DFT results

Crystal, Space group, Theory, Average LO phonon energy [meV]
BaSrSn, Pnma, DFT (r2SCAN), 13
Ba2Cd2As3, C2/m, r2SCAN+rVV10 and r2SCAN, 20
YScN2, #166, DFT (r2SCAN), 73
MgZn2O3, #44, DFT (r2SCAN), 74
Ba3Te2Se, #164, r2SCAN+rVV10 and r2SCAN, 19
CaSnS3, #148, DFT (r2SCAN), 38
Sn2P2Se6, P21/c, r2SCAN+rVV10 and r2SCAN, 15
Ti2RuPdSb2, #122, DFT (r2SCAN), 33
RbLiSe, #129, r2SCAN+rVV10 and r2SCAN, 26
Ba2Ca2Sb2O, I4/mmm, r2SCAN+rVV10 and r2SCAN, 25
AlSiSe3, #162, r2SCAN+rVV10 and r2SCAN, 38
dilithium oxide (Li2O), #225, DFT (r2SCAN), 91